Calculated properties

Ba₂N₂Os (I4/mmm) by mBEEF => cell volume V 230.1 Å³, number of atoms in the cell 10
CoCuSn₄ (P4/mmm) by LAK => cell volume V 130.9 Å³, number of atoms in the cell 6
Co₃CuPt₂ (P2/m) by DFT-PBEsol => cell volume V 74.03 Å³, number of formula units Z 1
CsCuK₄O₂Se (P4/mmm) by MACE-MPA-0 (machine-learned potential) => cell volume V 267.5 Å³, number of atoms in the cell 9
BeMg₃S₃Te (R3m) by DFT-HSE06 => cell volume V (hexagonal axes) 543.4 Å³, number of formula units Z 3, volume per atom 22.64 Å³
La2Rh9B6 (P6/mmm) by DFT-PBE => cell volume V (Z = 1) 239.2 Å³
CdO₄Sn₃ (Amm2) by DFT (LDA) => cell volume V 262.2 Å³, number of formula units Z 2
Ru2AlGa (P4/mmm) by DFT-PBEsol => cell volume V (4 atoms) 53.04 Å³
dihafnium silicide (Hf₂Si) (Pnma) by DFT-r2SCAN => cell volume V (12 atoms) 227.6 Å³
Ca₃GeSiSr (Pm) by DFT-r2SCAN => cell volume V 350.0 Å³, number of formula units Z 2
AgS₂Y₄ (Cmcm) by DFT-r2SCAN => cell volume V (Z = 4) 684.9 Å³
C₆CoCs₂N₆Rb (P2₁/c) by DFT-r2SCAN => cell volume V 714.9 Å³, number of atoms in the cell 32
CoCuAl (I4mm) by DFT-PBEsol => cell volume V 69.19 Å³, number of formula units Z 2
TiCr3N2 (Imm2) by AM05 => cell volume V 116.7 Å³, number of atoms in the cell 12
BaPb₆Pt₂Sr (Amm2) by DFT-r2SCAN => cell volume V 593.9 Å³, number of formula units Z 2
HfO₈PbSr₄ (P2/m) by r²SCAN+SOC => cell volume V 213.2 Å³, number of atoms in the cell 14